Simulation summary

According to r²SCAN+rVV10 shifted to the HSE06 gap, C11H10BrF3N2O3S (P-1, triclinic) has a refractive index at 589 nm (at 11° from a) of 1.50, a refractive index at 589 nm (at 39° from b) of 1.75 and a refractive index at 589 nm (at 44° from c) of 1.90.

At the r²SCAN+rVV10 shifted to the HSE06 gap level, TlFrSb (C2/m, monoclinic) shows a refractive index at 589 nm (at 14° from c) of 2.99, a refractive index at 589 nm (along b) of 3.30 and a refractive index at 589 nm (at 43° from a) of 3.38.

According to r²SCAN shifted to the HSE06 gap, Na3Rb2IO6 (C2/m, monoclinic) has a refractive index at 589 nm (along b) of 1.71, a refractive index at 589 nm (at 4° from a) of 1.71 and a refractive index at 589 nm (nearly perpendicular to the ab plane) of 1.72.

According to r²SCAN shifted to the HSE06 gap, SnMgAg2S4 (P-42m, tetragonal) has a refractive index at 589 nm (across c) of 2.49 and a refractive index at 589 nm (along c) of 2.78.

At the r²SCAN+rVV10 shifted to the HSE06 gap level, RhI3 (rhodium(III) iodide) (R-3, rhombohedral) shows a refractive index at 589 nm (across c) of 3.86 and a refractive index at 589 nm (along c) of 3.50.

According to r²SCAN shifted to the HSE06 gap, Sr6N3H2Cl (P-3m1, trigonal) has a refractive index at 589 nm (across c) of 2.28 and a refractive index at 589 nm (along c) of 2.34.

According to r²SCAN+U+rVV10 shifted to the HSE06 gap, Ca5MnBr12 (C2/m) has a refractive index at 589 nm (perpendicular to the ab plane) of 1.81, a refractive index at 589 nm (along a) of 1.84 and a refractive index at 589 nm (along b) of 1.84.

According to r²SCAN+rVV10 shifted to the HSE06 gap, C14H7Cl2FN2O3 (P-1, triclinic) has a refractive index at 589 nm (at 56° from a) of 1.71, a refractive index at 589 nm (at 37° from c) of 1.90 and a refractive index at 589 nm (at 38° from b) of 2.06.

According to r²SCAN shifted to the HSE06 gap, Cu2Ca4BaN4 (P4/ncc, tetragonal) has a refractive index at 589 nm (across c) of 2.67 and a refractive index at 589 nm (along c) of 3.21.

At the r²SCAN shifted to the HSE06 gap level, CeK2Si3O9 (P63/m, hexagonal) shows a refractive index at 589 nm (across c) of 1.66 and a refractive index at 589 nm (along c) of 1.70.

Experimentally, TbPO4 (I41/amd) has a refractive index of 1.677 (at 589 nm, in the basal plane) and a refractive index of 1.866 (at 589 nm, along c). According to r²SCAN shifted to the HSE06 gap, TbPO4 (I41/amd) has a refractive index at 589 nm (across c) of 1.73 and a refractive index at 589 nm (along c) of 1.80.

At the r²SCAN+rVV10 shifted to the HSE06 gap level, C18H10N4O4Zn (P-1, triclinic) shows a refractive index at 589 nm (at 40° from b) of 1.62, a refractive index at 589 nm (at 34° from a) of 2.01 and a refractive index at 589 nm (at 26° from c) of 2.12.

According to r²SCAN shifted to the HSE06 gap+SOC, Ac2TeSF2 (P-3m1, trigonal) has a refractive index at 589 nm (across c) of 2.46 and a refractive index at 589 nm (along c) of 2.51.

At the r²SCAN shifted to the HSE06 gap level, Ti2P2O12Se (Cc, monoclinic) shows a refractive index at 589 nm (at 50° from a) of 1.86, a refractive index at 589 nm (along b) of 1.90 and a refractive index at 589 nm (at 16° from c) of 1.91.

According to r²SCAN shifted to the HSE06 gap, ZrHoLiS4 (Imma, orthorhombic) has a refractive index at 589 nm (along a) of 2.85, a refractive index at 589 nm (along b) of 2.58 and a refractive index at 589 nm (along c) of 2.75.

At the r²SCAN+rVV10 shifted to the HSE06 gap level, C2H7NO3S (P21/c, monoclinic) shows a refractive index at 589 nm (at 38° from c) of 1.60, a refractive index at 589 nm (at 41° from a) of 1.63 and a refractive index at 589 nm (along b) of 1.63.

According to r²SCAN+U+rVV10 shifted to the HSE06 gap, K3Mo2Br9 (P63/m) has a refractive index at 589 nm (across c) of 2.00 and a refractive index at 589 nm (along c) of 2.02.

According to r²SCAN+rVV10 shifted to the HSE06 gap, NpHgK2Cl6 (R3, rhombohedral) has a refractive index at 589 nm (across c) of 1.76 and a refractive index at 589 nm (along c) of 1.78.

At the r²SCAN shifted to the HSE06 gap level, La3GdO4Br4 (P4mm) shows a refractive index at 589 nm (across c) of 2.04 and a refractive index at 589 nm (along c) of 1.98.

According to r²SCAN+rVV10 shifted to the HSE06 gap, Bi2S3 (C2/m) has a refractive index at 589 nm (at 22° from a) of 3.77, a refractive index at 589 nm (at 16° from c) of 4.17 and a refractive index at 589 nm (along b) of 4.18.

At the r²SCAN+U shifted to the HSE06 gap level, Ca4VF10 (C2/m) shows a refractive index at 589 nm (at 29° from a) of 1.50, a refractive index at 589 nm (along b) of 1.51 and a refractive index at 589 nm (at 23° from c) of 1.51.

At the r²SCAN shifted to the HSE06 gap level, melilite-type ZnCa2Ge2O7 shows a refractive index at 589 nm (across c) of 1.74 and a refractive index at 589 nm (along c) of 1.79.

According to r²SCAN+rVV10 shifted to the HSE06 gap, PrFrTe2 (R-3m, rhombohedral) has a refractive index at 589 nm (across c) of 2.88 and a refractive index at 589 nm (along c) of 2.69.

At the r²SCAN shifted to the HSE06 gap level, KCdO3C3N3 (Pnma, orthorhombic) shows a refractive index at 589 nm (along a) of 1.70, a refractive index at 589 nm (along b) of 1.50 and a refractive index at 589 nm (along c) of 1.81.

At the r²SCAN shifted to the HSE06 gap level, AlInCu2Se2S2 (P1, triclinic) shows a refractive index at 589 nm (at 18° from c) of 2.88, a refractive index at 589 nm (at 38° from b) of 2.92 and a refractive index at 589 nm (at 38° from a) of 2.92.

Experiment gives PbO (litharge, tetragonal) a refractive index of 2.665 (at 671 nm, in the basal plane, lithium light) and a refractive index of 2.535 (at 671 nm, along c, lithium light). At the r²SCAN shifted to the HSE06 gap level, PbO (lead(II) oxide) (P212121, orthorhombic) shows a refractive index at 589 nm (along a) of 2.68, a refractive index at 589 nm (along b) of 2.64 and a refractive index at 589 nm (along c) of 2.64.

At the r²SCAN+rVV10 shifted to the HSE06 gap level, Al2ZnTeSe3 (P1, triclinic) shows a refractive index at 589 nm (at 44° from a) of 2.62, a refractive index at 589 nm (at 46° from b) of 2.64 and a refractive index at 589 nm (at 46° from c) of 2.65.

According to r²SCAN shifted to the HSE06 gap, Sc2Ba2O5 (C2/c, monoclinic) has a refractive index at 589 nm (at 38° from c) of 1.89, a refractive index at 589 nm (along b) of 1.92 and a refractive index at 589 nm (at 40° from a) of 1.96.

According to r²SCAN+rVV10 shifted to the HSE06 gap, C33H34BLiN2O6 (P1, triclinic) has a refractive index at 589 nm (at 36° from c) of 1.63, a refractive index at 589 nm (at 51° from b) of 1.81 and a refractive index at 589 nm (at 35° from a) of 1.84.

According to r²SCAN shifted to the HSE06 gap, Cu2AgSiF8 (P-1, triclinic) has a refractive index at 589 nm (at 20° from c) of 1.26, a refractive index at 589 nm (at 47° from b) of 1.61 and a refractive index at 589 nm (at 34° from a) of 1.65.

At the r²SCAN+rVV10 shifted to the HSE06 gap level, BH3Se (Pmc21) shows a refractive index at 589 nm (along a) of 2.08, a refractive index at 589 nm (along b) of 1.84 and a refractive index at 589 nm (along c) of 1.82.

At the r²SCAN shifted to the HSE06 gap level, BaGeO4H2 (Cc, monoclinic) shows a refractive index at 589 nm (perpendicular to the bc plane) of 1.69, a refractive index at 589 nm (along b) of 1.70 and a refractive index at 589 nm (along c) of 1.71.